Computed values

DFT-r2SCAN predicts that CsSr2PaO5 (Immm) has a first-neighbor distance r(Pa–O) of 2.17 Å, a first-neighbor distance r(Sr–O) of 2.43 Å and a first-neighbor distance r(Cs–O) of 3.25 Å. DFT-r2SCAN gives ytterbium cobalt silicide (Yb<sub>5</sub>Co<sub>4</sub>Si<sub>14</sub>) (P2<sub>1</sub>/c, monoclinic) a first-neighbor distance r(Co–Si) of 2.26 Å, a d<sub>NN</sub>(Si–Si) of 2.33 Å and a first-neighbor distance r(Yb–Si) of 2.87 Å. DFT-r2SCAN gives Fr2PtF6 (P-3m1) a first-neighbor distance r(Pt–F) of 1.95 Å and a first-neighbor distance r(Fr–F) of 3.22 Å. r²SCAN+rVV10 gives Rb<sub>2</sub>GeCl<sub>6</sub> (Fm-3m, cubic) a first-neighbor distance r(Ge–Cl) of 2.31 Å and a first-neighbor distance r(Rb–Cl) of 3.48 Å. DFT-r2SCAN predicts that MnRhSn<sub>4</sub> intermetallic (I422, tetragonal) has a first-neighbor distance r(Mn–Rh) of 2.75 Å and a first-neighbor distance r(Mn–Sn) of 2.85 Å. r²SCAN+U gives lithium nickel oxide (Li<sub>2</sub>NiO<sub>3</sub>) (C2/m, monoclinic) a first-neighbor distance r(Ni–O) of 1.87 Å and a first-neighbor distance r(Li–O) of 1.98 Å. r²SCAN+U gives cesium actinium plutonium oxide (Cs<sub>2</sub>Ac<sub>2</sub>PuO<sub>6</sub>) (C2/m, monoclinic) a first-neighbor distance r(Pu–O) of 2.23 Å, a first-neighbor distance r(Ac–O) of 2.48 Å and a first-neighbor distance r(Cs–O) of 3.11 Å. r²SCAN+rVV10 predicts that C<sub>2</sub>I<sub>2</sub>F<sub>4</sub> (P2<sub>1</sub>/c, monoclinic) has a first-neighbor distance r(C–F) of 1.34 Å and a first-neighbor distance r(C–I) of 2.19 Å. DFT-r2SCAN predicts that calcium scandium iridium germanide (Ca<sub>2</sub>ScIr<sub>4</sub>Ge<sub>3</sub>) (P-4m2, tetragonal) has a first-neighbor distance r(Ir–Ge) of 2.47 Å, a first-neighbor distance r(Sc–Ir) of 2.61 Å and a first-neighbor distance r(Ca–Ge) of 3.15 Å. DFT-r2SCAN predicts that Ru<sub>3</sub>Rh<sub>3</sub>Pt intermetallic (P6<sub>3</sub>/m, hexagonal) has a first-neighbor distance r(Ru–Pt) of 2.66 Å and a first-neighbor distance r(Ru–Rh) of 2.67 Å. DFT-r2SCAN gives KCuPdO2 (Imma) a first-neighbor distance r(Cu–O) of 1.80 Å, a first-neighbor distance r(Pd–O) of 2.04 Å and a first-neighbor distance r(K–O) of 2.54 Å. r²SCAN+rVV10 predicts that lead osmium fluoride (PbOsF<sub>7</sub>) (P-1, triclinic) has a first-neighbor distance r(Os–F) of 1.88 Å and a first-neighbor distance r(Pb–F) of 2.29 Å. DFT-r2SCAN predicts that YSiS<sub>3</sub> (P2<sub>1</sub>/c, monoclinic) has a first-neighbor distance r(Si–S) of 2.11 Å and a first-neighbor distance r(Y–S) of 2.75 Å. DFT-r2SCAN predicts that Rh<sub>2</sub>MnGa intermetallic (P4/mmm, tetragonal) has a first-neighbor distance r(Rh–Ga) of 2.61 Å and a first-neighbor distance r(Rh–Mn) of 2.61 Å. DFT-r2SCAN gives ScCu<sub>2</sub>Ga<sub>3</sub> intermetallic (Immm, orthorhombic) a d<sub>NN</sub>(Cu–Cu) of 2.35 Å, a first-neighbor distance r(Cu–Ga) of 2.40 Å and a first-neighbor distance r(Sc–Cu) of 2.83 Å. DFT-r2SCAN gives Y<sub>3</sub>Mg<sub>3</sub>CuAg<sub>2</sub> intermetallic (P-62m, hexagonal) a first-neighbor distance r(Mg–Cu) of 2.73 Å, a first-neighbor distance r(Mg–Ag) of 2.96 Å and a first-neighbor distance r(Y–Cu) of 3.09 Å. DFT-r2SCAN gives MgHgS2 (R3m) a first-neighbor distance r(Mg–S) of 2.45 Å and a first-neighbor distance r(Hg–S) of 2.55 Å. r²SCAN+U predicts that Sr(VO)<sub>2</sub>(AsO<sub>4</sub>)<sub>2</sub> (P2<sub>1</sub>2<sub>1</sub>2<sub>1</sub>, orthorhombic) has a first-neighbor distance r(V–O) of 1.66 Å, a first-neighbor distance r(As–O) of 1.68 Å and a first-neighbor distance r(Sr–O) of 2.50 Å. DFT-r2SCAN predicts that zirconium iridium antimonide (Zr<sub>10</sub>IrSb<sub>5</sub>) (I422, tetragonal) has a first-neighbor distance r(Ir–Sb) of 2.80 Å, a d<sub>NN</sub>(Zr–Zr) of 2.80 Å, a first-neighbor distance r(Zr–Ir) of 2.90 Å and a first-neighbor distance r(Zr–Sb) of 2.92 Å. r²SCAN+rVV10 predicts that Na<sub>2</sub>Zn<sub>2</sub>(C<sub>2</sub>O<sub>4</sub>)<sub>3</sub>·2H<sub>2</sub>O (P2<sub>1</sub>/c, monoclinic) has a first-neighbor distance r(H–O) of 0.98 Å, a first-neighbor distance r(C–O) of 1.25 Å, a first-neighbor distance r(Zn–O) of 2.04 Å and a first-neighbor distance r(Na–O) of 2.30 Å. DFT-r2SCAN gives LaPuN<sub>2</sub>I (P2<sub>1</sub>/m, monoclinic) a first-neighbor distance r(Pu–N) of 2.15 Å, a first-neighbor distance r(La–N) of 2.38 Å and a first-neighbor distance r(Pu–I) of 3.44 Å. r²SCAN+rVV10 predicts that rubidium calcium plutonium chloride (RbCaPuCl<sub>6</sub>) (P-31c, trigonal) has a first-neighbor distance r(Ca–Cl) of 2.73 Å, a first-neighbor distance r(Pu–Cl) of 2.73 Å and a first-neighbor distance r(Rb–Cl) of 3.24 Å. DFT-r2SCAN predicts that Sr2Pd5Ga5 (Pmmm) has a first-neighbor distance r(Pd–Ga) of 2.56 Å and a first-neighbor distance r(Sr–Pd) of 3.02 Å. DFT-r2SCAN predicts that europium bismuth tungsten oxide (EuBiW<sub>2</sub>O<sub>9</sub>) (Pnma, orthorhombic) has a first-neighbor distance r(W–O) of 1.77 Å, a first-neighbor distance r(Bi–O) of 2.22 Å and a first-neighbor distance r(Eu–O) of 2.30 Å.